DFT results

compound & space group & functional & heat capacity at constant volume (50 K) [J/(mol K)] & heat capacity at constant volume (100 K) [J/(mol K)] & heat capacity at constant volume (200 K) [J/(mol K)] & heat capacity at constant volume (298 K) [J/(mol K)] & heat capacity at constant volume (600 K) [J/(mol K)] & heat capacity at constant volume (1000 K) [J/(mol K)] \\
\hline
rhombohedral Rb8I4Br3Cl & R-3m & r2SCAN+rVV10 & 285 & 365 & 390 & 395 & 398 & 398 \\
orthorhombic MgZnO2 & Pna2_1 & r²SCAN & 10.0 & 28.4 & 58.8 & 76.0 & 92.8 & 97.2 \\
tetragonal Na2YbGeO4 & I-42m & r²SCAN & 32.8 & 77.6 & 134.4 & 161.6 & 188.0 & 195.2 \\
cubic Pd16S7 & I-43m & r²SCAN & 186 & 356 & 490 & 531 & 564 & 570 \\